Simulation summary

crystal & symmetry & functional & result \\
\hline
Hf$_{3}$AsP$_{2}$ & P6$_{3}$/mmc, No. 194 & DFT-r2SCAN & E above hull 53 meV atom⁻¹; cohesive energy per atom 6.12 eV atom⁻¹; total density of states (TDOS) at E$_{F}$ 0.40 per eV per atom; bare linear specific-heat coefficient γ$_{b}$ 5.64 mJ/(mol K²); crystal density 10.09 g/cc; formation energy with SOC -1.324 eV atom⁻¹ \\
WMoPt2 & Pmm2 & DFT-r2SCAN & E above hull 6 meV atom⁻¹; cohesive energy per atom 6.54 eV atom⁻¹; total density of states (TDOS) at E$_{F}$ 0.65 per eV per atom; bare linear specific-heat coefficient γ$_{b}$ 6.12 mJ/(mol K²); crystal density 18.31 g/cc; formation energy with SOC -0.287 eV atom⁻¹ \\
La$_{3}$Ir$_{2}$Si$_{4}$ & C2/m, No. 12 & DFT-r2SCAN & E above hull 72 meV atom⁻¹; cohesive energy per atom 5.92 eV atom⁻¹; total density of states (TDOS) at E$_{F}$ 0.36 per eV per atom; bare linear specific-heat coefficient γ$_{b}$ 7.56 mJ/(mol K²); crystal density 7.94 g/cc; formation energy with SOC -0.950 eV atom⁻¹ \\
Nb4VB6 & Cmmm & DFT-r2SCAN & E above hull 56 meV atom⁻¹; cohesive energy per atom 6.94 eV atom⁻¹; total density of states (TDOS) at E$_{F}$ 0.32 per eV per atom; bare linear specific-heat coefficient γ$_{b}$ 8.5 mJ/(mol K²); crystal density 7.03 g/cc \\
Y$_{3}$AuAl$_{3}$Ge$_{2}$ & P-62m, No. 189 & DFT-r2SCAN & E above hull 3 meV atom⁻¹; cohesive energy per atom 4.61 eV atom⁻¹; total density of states (TDOS) at E$_{F}$ 0.47 per eV per atom; bare linear specific-heat coefficient γ$_{b}$ 9.90 mJ/(mol K²); crystal density 6.28 g/cc; formation energy with SOC -0.804 eV atom⁻¹ \\
Sc$_{4}$Ru$_{2}$PdGa & R-3m, No. 166 & DFT-r2SCAN & E above hull 58 meV atom⁻¹; cohesive energy per atom 5.17 eV atom⁻¹; total density of states (TDOS) at E$_{F}$ 0.35 per eV per atom; bare linear specific-heat coefficient γ$_{b}$ 6.56 mJ/(mol K²); crystal density 6.76 g/cc \\
SrPd5Sb2 & Immm & DFT-r2SCAN & E above hull 67 meV atom⁻¹; cohesive energy per atom 4.00 eV atom⁻¹; total density of states (TDOS) at E$_{F}$ 0.53 per eV per atom; bare linear specific-heat coefficient γ$_{b}$ 9.92 mJ/(mol K²); crystal density 8.88 g/cc; formation energy with SOC -0.576 eV atom⁻¹ \\
La4MgAl2 & R-3m & DFT-r2SCAN & E above hull 72 meV atom⁻¹; cohesive energy per atom 3.75 eV atom⁻¹; total density of states (TDOS) at E$_{F}$ 0.97 per eV per atom; bare linear specific-heat coefficient γ$_{b}$ 16.03 mJ/(mol K²); crystal density 4.85 g/cc \\
Ca$_{3}$Au & Pnma, No. 62 & DFT-r2SCAN & E above hull 1 meV atom⁻¹; cohesive energy per atom 2.92 eV atom⁻¹; total density of states (TDOS) at E$_{F}$ 0.87 per eV per atom; bare linear specific-heat coefficient γ$_{b}$ 8.24 mJ/(mol K²); crystal density 4.00 g/cc; formation energy with SOC -0.512 eV atom⁻¹ \\
FeNi$_{2}$Ir & I-4m2, No. 119 & DFT-r2SCAN & E above hull 45 meV atom⁻¹; cohesive energy per atom 5.35 eV atom⁻¹; total density of states (TDOS) at E$_{F}$ 0.78 per eV per atom; bare linear specific-heat coefficient γ$_{b}$ 7.40 mJ/(mol K²); crystal density 12.72 g/cc; formation energy with SOC -0.082 eV atom⁻¹ \\
Y$_{3}$Co$_{4}$B$_{4}$N$_{3}$ & I4/mmm, No. 139 & DFT-r2SCAN & E above hull 34 meV atom⁻¹; cohesive energy per atom 6.02 eV atom⁻¹; total density of states (TDOS) at E$_{F}$ 0.22 per eV per atom; bare linear specific-heat coefficient γ$_{b}$ 7.3 mJ/(mol K²); crystal density 6.47 g/cc \\
Sc$_{4}$Pt$_{3}$Cu & R-3m, No. 166 & DFT-r2SCAN & E above hull 7 meV atom⁻¹; cohesive energy per atom 5.71 eV atom⁻¹; total density of states (TDOS) at E$_{F}$ 0.54 per eV per atom; bare linear specific-heat coefficient γ$_{b}$ 10.16 mJ/(mol K²); crystal density 9.82 g/cc; formation energy with SOC -1.067 eV atom⁻¹ \\
KAg$_{2}$IrF$_{8}$ & P2/m, No. 10 & DFT-r2SCAN & E above hull 51 meV atom⁻¹; cohesive energy per atom 3.49 eV atom⁻¹; total density of states (TDOS) at E$_{F}$ 0.13 per eV per atom; bare linear specific-heat coefficient γ$_{b}$ 3.7 mJ/(mol K²); crystal density 5.57 g/cc; formation energy with SOC -1.775 eV atom⁻¹ \\
Mn$_{3}$Rh$_{2}$Te$_{8}$ & C2/m, No. 12 & r2SCAN+rVV10 & E above hull 116 meV atom⁻¹; cohesive energy per atom 3.61 eV atom⁻¹; total density of states (TDOS) at E$_{F}$ 0.33 per eV per atom; bare linear specific-heat coefficient γ$_{b}$ 10.1 mJ/(mol K²); crystal density 6.89 g/cc; formation energy with SOC -0.374 eV atom⁻¹ \\
Y3RhSn3Ge2 & P-62m & DFT-r2SCAN & E above hull 78 meV atom⁻¹; cohesive energy per atom 4.65 eV atom⁻¹; total density of states (TDOS) at E$_{F}$ 0.66 per eV per atom; bare linear specific-heat coefficient γ$_{b}$ 13.95 mJ/(mol K²); crystal density 7.11 g/cc; formation energy with SOC -0.725 eV atom⁻¹ \\
Ca$_{3}$Cu$_{8}$Ga$_{3}$ & C2/m, No. 12 & DFT-r2SCAN & E above hull 53 meV atom⁻¹; cohesive energy per atom 3.50 eV atom⁻¹; total density of states (TDOS) at E$_{F}$ 0.41 per eV per atom; bare linear specific-heat coefficient γ$_{b}$ 13.6 mJ/(mol K²); crystal density 6.05 g/cc \\